{"formula": "body-centered cubic W(110) deposited on tetragonal PbTiO3(100)", "xc": "r2SCAN+rVV10 with HSE06 band edges", "remark": "this method failed a lab check: a barrier's change between two metals on one substrate", "φ_Bn [eV]": 0.29, "φ_Bp [eV]": 2.56}
{"formula": "In4Ni4Sr3", "sg": "I-43m, no. 217", "xc": "DFT-r2SCAN", "unscreened intraband plasma energy [eV]": 2.65, "lowest plasmon frequency [eV]": 11.40, "plasmonic figure of merit −ε′/ε″ at 633 nm": 0.21, "solar absorptance α_s (opaque) [%]": 42, "fraction of daylight transmitted by a 10-nm-thick film [%]": 33, "mean interband ε″ (800–2500 nm)": 39}
{"formula": "MnBa2O3", "sg": "C2/c, no. 15", "xc": "DFT-r2SCAN", "largest atomic magnetic moment [μ_B]": 3.60, "saturation magnetization [T]": 0.00, "FM stabilisation energy against the most favourable competing order [meV per magnetic atom]": -182}
{"formula": "K2PdICl3", "sg": "Amm2", "xc": "r2SCAN+rVV10", "principal EFG component V_zz at the K site [×10²¹ V/m²]": 0.71, "K quadrupolar asymmetry parameter η_Q": 0.60, "K NQCC (absolute value) [MHz]": 1.04, "highest nuclear quadrupole resonance frequency of potassium [MHz]": 0.550, "principal EFG component V_zz at the I site [×10²¹ V/m²]": 66.3, "I quadrupolar asymmetry parameter η_Q": 0.02}